compound  symmetry  functional  splitting of the top two valence bands [eV]
monoclinic Pb$_{2}$KBr$_{5}$  -  r²SCAN+rVV10  0.01
Pa$_{2}$TeCl$_{8}$  C2/m, monoclinic  r²SCAN+rVV10  0.10
double perovskite calcium magnesium tungstate  -  r2SCAN  0.00
TiLaRbSe$_{4}$  P2$_{1}$/m, monoclinic  r²SCAN+rVV10  0.01
C15H9ClO  P21  r²SCAN+rVV10  0.00
C$_{16}$H$_{22}$Cl$_{6}$F$_{2}$N$_{2}$Sn  P-1, triclinic  r²SCAN+rVV10  0.06
Ba4Zr3TiO12  P4/mmm  r2SCAN  0.00
Na$_{2}$FrPS$_{4}$  I-42m, tetragonal  r²SCAN+rVV10  0.00
ZnB₂C₈N₈ (zinc tetracyanidoborate)  #164  r²SCAN+rVV10  0.00